| compound | space group | theory | result |
|---|---|---|---|
| CdTaN2 | I41/amd | PET-MAD-S 1.6 (machine-learned potential) | lowest zone-center optical phonon frequency (negative if imaginary) 31.50 cm⁻¹ |
| monoclinic Ca2RuP4 | P21/c, No. 14 | r2SCAN shifted to the HSE06 gap | calculated excess of the optical onset over the energy gap 0.37 eV; direct absorption edge (α = 10 μm⁻¹) 1.50 eV; direct absorption coefficient at 589 nm 24 per μm; maximum theoretical PV efficiency for a 0.5-micrometer-thick absorber (direct absorption only) 19.2 % |
| rhombohedral MgNiMn3O8 | R-3m, No. 166 | r2SCAN+U | per-axis rms displacement of Mg atoms from equilibrium at 298 K 0.078 angstrom; per-axis rms displacement of Ni atoms from equilibrium at 298 K 0.068 angstrom; per-axis rms displacement of Mn atoms from equilibrium at 298 K 0.058 angstrom; per-axis rms displacement of O atoms from equilibrium at 298 K 0.069 angstrom |
| trigonal SrPdV2O8 | P-3m1, No. 164 | r2SCAN | elastic shear modulus 19.5 GPa; Young's modulus (Y) 54.2 GPa; Poisson's ratio (μ) 0.39; density ρ 3.98 g/cm^3; B 80.3 GPa; universal anisotropy index (5G_V/G_R + K_V/K_R − 6) 6.7 |